Calculated properties

CdSnBr$_{6}$ in P3, trigonal by HSE03 -> calculated electronic band gap 1.29 eV
ZnSiPSb in I2$_{1}$2$_{1}$2$_{1}$, orthorhombic by r²SCAN -> atomic volume 22.9 Å3/atom
SmTbGeCl$_{2}$ in P3m1, trigonal by r2SCAN+rVV10 -> average electron effective mass 0.28 m_0
AuCu$_{3}$Zn$_{4}$ in P4/mmm, tetragonal by HSE (remark: doubtful: it includes the strain energy of another functional's geometry) -> formation enthalpy -0.14 eV/atom